Simulation summary

| Compound | Space group | Case | measured | Method | Remark | Result |
|---|---|---|---|---|---|---|
| Hf2Rh2Cu2InAl | P-4m2 | - | - | DFT (r2SCAN) | - | distance to the convex hull 65 meV/atom; cohesion energy 5.26 eV per atom; density of states at the Fermi level 0.55 per eV per atom; γ_bare 10.40 mJ/(mol K²); calculated density 10.91 g/cc; heat of formation with spin-orbit effects included -0.589 eV per atom |
| YMg14Sn | Amm2 | - | - | DFT (r2SCAN) | - | distance to the convex hull 69 meV/atom; cohesion energy 2.02 eV per atom; density of states at the Fermi level 0.42 per eV per atom; γ_bare 16.0 mJ/(mol K²); calculated density 2.45 g/cc; heat of formation with spin-orbit effects included -0.058 eV per atom |
| Mg2HgZn2Se5 | I-4m2 | element: Hg | - | r2SCAN, harmonic | - | ω_upper/ω_lower of the lowest phonon gap (r2SCAN, 1 if none) 1.21; zero-point energy (ZPE) calculated with r2SCAN 29.2 meV/atom; phonon entropy at 298 K calculated with r2SCAN 376 J/(mol K); centroid of the Hg-projected phonon DOS calculated with r2SCAN 59 cm-1; average force constant of the Hg atoms from the r2SCAN meta-GGA 71 N/m; RMS displacement of Hg along one axis at 0 K (r2SCAN) 0.0482 Å |
| Ni2P | P42/mnm | - | - | PBEsol+DMFT | - | coefficient of the T-linear term in the electronic heat capacity 6.417 mJ/(mol K²) |
| La6Zr8F47 | C2 | - | - | DFT (r2SCAN) | - | distance to the convex hull 89 meV/atom; cohesion energy 5.90 eV per atom; density of states at the Fermi level 0.18 per eV per atom; γ_bare 26.2 mJ/(mol K²); calculated density 4.26 g/cc |
| La6Co2Rh | P-31m | - | - | r2SCAN+rVV10 | - | distance to the convex hull 117 meV/atom; cohesion energy 4.69 eV per atom; density of states at the Fermi level 1.02 per eV per atom; γ_bare 21.69 mJ/(mol K²); calculated density 6.22 g/cc |
| Sc2ZrPd | P4/mmm | - | - | DFT (r2SCAN) | - | distance to the convex hull 65 meV/atom; cohesion energy 4.89 eV per atom; density of states at the Fermi level 0.81 per eV per atom; γ_bare 7.64 mJ/(mol K²); calculated density 5.72 g/cc |
| ScCu2In | P63/mmc | - | - | DFT (r2SCAN) | - | distance to the convex hull 40 meV/atom; cohesion energy 3.88 eV per atom; density of states at the Fermi level 0.57 per eV per atom; γ_bare 5.40 mJ/(mol K²); calculated density 7.10 g/cc |
| Sc2Ni2Rh4P | I4/mmm | - | - | DFT (r2SCAN) | - | distance to the convex hull 0.0 meV/atom; cohesion energy 5.52 eV per atom; density of states at the Fermi level 0.63 per eV per atom; γ_bare 13.32 mJ/(mol K²); calculated density 8.32 g/cc |
| YRhZn2 | Cmcm | - | - | DFT (r2SCAN) | - | distance to the convex hull 46 meV/atom; cohesion energy 3.72 eV per atom; density of states at the Fermi level 0.53 per eV per atom; γ_bare 5.00 mJ/(mol K²); calculated density 7.53 g/cc |
| Sr2Zn2As3 | C2/m | - | - | DFT (r2SCAN) | - | phonon entropy at 50 K 32.2 J/(mol K); phonon entropy at 100 K 100.8 J/(mol K); phonon entropy at 200 K 203.0 J/(mol K); phonon entropy at 298 K 268.8 J/(mol K); phonon entropy at 600 K 388.5 J/(mol K); phonon entropy at 1000 K 477.4 J/(mol K) |
| LaAgSn2 | P4/nmm | - | - | DFT (r2SCAN) | - | distance to the convex hull 85 meV/atom; cohesion energy 3.83 eV per atom; density of states at the Fermi level 0.47 per eV per atom; γ_bare 4.40 mJ/(mol K²); calculated density 7.56 g/cc; heat of formation with spin-orbit effects included -0.501 eV per atom |
| NaLuCu2P2 | P-3m1 | - | - | DFT (r2SCAN) | - | distance to the convex hull 0.0 meV/atom; cohesion energy 4.15 eV per atom; density of states at the Fermi level 0.11 per eV per atom; γ_bare 1.56 mJ/(mol K²); calculated density 6.14 g/cc |
| Fr3Ru2O8 | R-3m | - | - | DFT (r2SCAN) | - | distance to the convex hull 0.0 meV/atom; density of states at the Fermi level 0.74 per eV per atom; γ_bare 22.6 mJ/(mol K²); calculated density 5.73 g/cc; heat of formation with spin-orbit effects included -1.363 eV per atom |
| V4C3As | P63/mmc | - | - | DFT (r2SCAN) | - | distance to the convex hull 66 meV/atom; cohesion energy 6.10 eV per atom; density of states at the Fermi level 0.58 per eV per atom; γ_bare 10.96 mJ/(mol K²); calculated density 6.35 g/cc |
| Nd3Co13B2 | P6/mmm | - | - | DFT (r2SCAN) | - | distance to the convex hull 66 meV/atom; density of states at the Fermi level 0.89 per eV per atom; γ_bare 37.6 mJ/(mol K²); calculated density 8.48 g/cc; non-4f contribution to the total magnetic moment 17.17 μB per formula unit |
| Ag2Au3Ga2 | C2/m | - | - | DFT (r2SCAN) | - | distance to the convex hull 81 meV/atom; cohesion energy 3.17 eV per atom; density of states at the Fermi level 0.27 per eV per atom; γ_bare 4.41 mJ/(mol K²); calculated density 12.76 g/cc; heat of formation with spin-orbit effects included -0.079 eV per atom |
| amorphous C41Si39N13O7 at 2.547 g/cm³ | - | - | - | r2SCAN+rVV10 | a learned potential made the glass | lattice vibrational entropy at room temperature 1.31 k_B per atom; vibrational zero-point energy 108 meV/atom |
| La6PdIn2 | P-62m | - | - | DFT (r2SCAN) | - | distance to the convex hull 26 meV/atom; cohesion energy 4.11 eV per atom; density of states at the Fermi level 0.94 per eV per atom; γ_bare 19.89 mJ/(mol K²); calculated density 6.65 g/cc |
| MoGaO4 | Cmmm | - | - | PBEsol+DMFT | - | coefficient of the T-linear term in the electronic heat capacity 6.936 mJ/(mol K²) |
| La2NiLiSn4 | Amm2 | - | - | PBEsol+DMFT | - | coefficient of the T-linear term in the electronic heat capacity 7.952 mJ/(mol K²) |
| Ce4RhBr5 | C2/m | - | - | r2SCAN+U | - | distance to the convex hull 29 meV/atom; density of states at the Fermi level 0.31 per eV per atom; γ_bare 7.4 mJ/(mol K²); calculated density 5.48 g/cc |
| Ni2AsSe2 | P63/mmc | - | - | r2SCAN+rVV10 | - | distance to the convex hull 11 meV/atom; cohesion energy 4.00 eV per atom; density of states at the Fermi level 0.43 per eV per atom; γ_bare 5.10 mJ/(mol K²); calculated density 6.98 g/cc |
| TiB3 | C2/m | - | - | PBEsol+DMFT | - | coefficient of the T-linear term in the electronic heat capacity 2.036 mJ/(mol K²) |
| AuPb3 with aluminum occupying 10 out of 24 lead sites | - | - | - | DFT (r2SCAN) | it fails the test of stability | relative formation volume 4.77 %; enthalpy of formation -0.0872 eV/atom; energy above the convex hull of competing phases 0.17 eV/atom |
| fluorite-type CoF2 | - | - | CoF2 (P42/mnm): heat capacity = 68.8 J/(mol K) (single crystal, 298 K) | r2SCAN+U | - | Cv(50 K) 8.7 J/(mol K); Cv(100 K) 28.8 J/(mol K); Cv(200 K) 54.0 J/(mol K); Cv(298 K) 63.9 J/(mol K); Cv(600 K) 71.7 J/(mol K); Cv(1000 K) 73.8 J/(mol K) |
| YSc3Se4 | Cmmm | - | - | DFT (r2SCAN) | - | distance to the convex hull 37 meV/atom; cohesion energy 5.13 eV per atom; density of states at the Fermi level 0.58 per eV per atom; γ_bare 10.96 mJ/(mol K²); calculated density 5.26 g/cc |
| Ba2CaUO6 | P21/c | - | - | DFT (r2SCAN) | - | phonon entropy at 50 K 29 J/(mol K); phonon entropy at 100 K 88 J/(mol K); phonon entropy at 200 K 192 J/(mol K); phonon entropy at 298 K 271 J/(mol K); phonon entropy at 600 K 430 J/(mol K); phonon entropy at 1000 K 554 J/(mol K) |
| VNi2Ga | Fm-3m | - | - | PBEsol+DMFT | - | coefficient of the T-linear term in the electronic heat capacity 10.028 mJ/(mol K²) |
| BaSrB12 | Fm-3m | - | - | DFT (r2SCAN) | - | distance to the convex hull 4 meV/atom; cohesion energy 6.09 eV per atom; density of states at the Fermi level 0.009 per eV per atom; γ_bare 0.3 mJ/(mol K²); calculated density 3.89 g/cc |
| Y3ThRu4 | R-3m | - | - | DFT (r2SCAN) | - | distance to the convex hull 0.0 meV/atom; cohesion energy 5.84 eV per atom; density of states at the Fermi level 0.46 per eV per atom; γ_bare 8.72 mJ/(mol K²); calculated density 9.33 g/cc; heat of formation with spin-orbit effects included -0.415 eV per atom |
| Gd5Ru2O12 | C2/m | - | - | DFT (r2SCAN) | - | 300 K volume 13.72 Å³/atom; mass density at room temperature 7.52 g/cc; static bulk modulus 161 GPa; bulk modulus (0 K) 158 GPa; bulk modulus (300 K) 156 GPa; isobaric heat capacity at room temperature 380 J/(mol K) |